First-principles data

Al7S10 in #155 was studied in r2SCAN meta-GGA, where its electron population outside the atomic regions per formula unit equals 0.41.
CsRbReS4 in #11 was studied in r2SCAN+rVV10, where its Rb quadrupolar coupling constant CQ (absolute value) equals 8.40 MHz, its Rb NQR frequency ν_NQR (highest line) equals 4.64 MHz, its Re-site Vzz equals 3.13 ×10²¹ V/m², its (Vxx − Vyy)/Vzz at the Re site equals 0.79, its Re quadrupolar coupling constant CQ (absolute value) equals 147 MHz and its Re NQR frequency ν_NQR (highest line) equals 40.2 MHz.
A substitutional cobalt impurity at the magnesium site in Mg2FeO4 in #141 (substituted fraction x = 1/8) was studied in r2SCAN-L, where its D(E) averaged from about 0.4 eV below to about 0.4 eV above EF equals 0.344 states/eV per atom, its spin polarization around the Fermi energy equals 98.34 %, its net magnetic moment of the simulation cell (spin only) equals 17 μB and its maximum local spin moment equals 3.507 μB.
CaYMgAg in #99 was studied in r2SCAN meta-GGA, where its wavelength of the reflectance dip equals 510 nm and its R_min at the reflectivity dip equals 44 %.
Within r2SCAN+rVV10, CsNaSe in #129 is found to have a Na quadrupolar coupling constant CQ (absolute value) of 0.967 MHz, a Na NQR frequency ν_NQR (highest line) of 0.484 MHz, a Se-site Vzz of 0.97 ×10²¹ V/m² and a (Vxx − Vyy)/Vzz at the Se site of 0.00.
Within r2SCAN+rVV10, a film of FeB (110) on PbS (100) (remark: this method failed a lab check: work of separation) is found to have a work of separation W_sep of 1.22 J m-2.
Within r2SCAN shifted to the HSE06 gap, NbO2 in #14 is found to have a static index of refraction (electronic only) of 3.03, a high-frequency dielectric constant ε∞ of 9.19, a n(589 nm) of 3.32, an optical birefringence (λ → ∞) of 0.307, a birefringence Δn at 589 nm of 0.494 and a photon energy at which the direct absorption coefficient reaches 1 μm⁻¹ of 1.58 eV. As measured, NbO2 (low-temperature phase (distorted rutile), I41/a) has an electronic permittivity of 7.2 (in the basal plane, 298 K, IR reflectance oscillator fit).
The (001) surface of SrLaAgSe3 in P21/m (9.7 Å film) was studied in DFT (PBEsol), where its valence band maximum below the vacuum level equals 4.83 eV.
K2SO3 in #164 was studied in r2SCAN meta-GGA, where its K 3p orbital occupancy per atom equals 6.0, its K 3p-band center vs. VBM (occupied states) equals -12.42 eV, its S 3p orbital occupancy per atom equals 2.1, its S 3p-band center vs. VBM (occupied states) equals -5.05 eV, its O 2p orbital occupancy per atom equals 4.9 and its O 2p-band center vs. VBM (occupied states) equals -3.02 eV.
Within PET-OMat-S (machine-learned potential), HfTiCo2Pd2In2 in #99 (1:1 superlattice) is found to have a formation energy of -0.45 eV/atom.
Mo2SeS3 in P3m1 was studied in r2SCAN+rVV10, where its combined compliance S11 + S12 (0 K) equals 3.72 1/TPa, its elastic compliance constant s13 at T = 0 K equals -0.81 1/TPa and its elastic compliance constant s33 at T = 0 K equals 21.4 1/TPa.
Within r2SCAN meta-GGA, CuMgPt2O6 in Cmmm is found to have a VB1–VB2 splitting in the spin channel of the VBM of 0.51 eV.
a film of MnAl (001) on LaRh (010) was studied in r2SCAN+rVV10, where its work of separation W_sep equals 2.93 J m-2, its shortest nearest-neighbour distance across the interface equals 2.48 Å and its CPD equals 1.37 eV.
Within r2SCAN+rVV10 and r2SCAN, BiAlSe3 in #40 is found to have a Fröhlich electron-phonon coupling parameter for holes of 1.65, a binding energy E_pol of a hole polaron of 37 meV, a polaron effective mass mp* (holes) of 1.3 m_e and an effective longitudinal optical phonon frequency of 22 meV.
Within r2SCAN meta-GGA, Ba4SnBi in I41/amd is found to have a formation energy of -0.86 eV/atom.
Within r2SCAN meta-GGA, Na4ZnP6O18·6H2O in #2 is found to have a second-order elastic constant C24 of 0.8 GPa, a second-order elastic constant C25 of -2.8 GPa, a second-order elastic constant C26 of 0.3 GPa, a second-order elastic constant C34 of 1.2 GPa, a second-order elastic constant C35 of 8.2 GPa and a second-order elastic constant C36 of 2.4 GPa.